Sr3CrTa2O9 in P-3m1, no. 164 by r²SCAN+U => site moments (Cr) 2.22 μB, site moments (Ta) -0.14 μB